formula & symmetry & method & remark & ΔEf [eV per atom] \\
\hline
BaSrFe4O8 & Cmc21 & r2SCAN+U & - & -2.16 \\
CoCs2I6Li & P-3m1 & PET-OMat-S (machine-learned potential) & - & -1.03 \\
HfN2Tm & R-3m & r2SCAN & - & -2.07 \\
BiO2Y2 & I4/mmm & revTPSS & doubtful: it includes the strain energy of another functional's geometry & -2.77 \\
AgCsHfS3 & P2_1/m & r2SCAN+rVV10 & - & -1.40 \\
CaCl6Sb & C2/m & r2SCAN+rVV10 & - & -1.57 \\
CSi3 & P-4m2 & r2SCAN & - & 0.26 \\
AlSbSiO5 & C2/c & HSE06+D3 & - & -2.43 \\
MgCdZn5S7 & R3m & r2SCAN & - & -1.05 \\
K2Mo3O10 & C2/c & HSEsol & - & -2.06 \\
Nb7Ge & Pm-3 & r2SCAN+rVV10 & - & -0.18 \\
Au2Ge2Sr5 & Cmce & r2SCAN & - & -0.68 \\
AuPt3 & P4/mmm & LDA & - & 0.06 \\
Al9Ca2Y & R-3m & r2SCAN & - & -0.30 \\
H2HfN4Ta2 & P-3m1 & PBEsol & - & -1.15 \\
ordered AgCa0.5Sr0.5Cl3 & R3 & PBEsol & - & -1.66 \\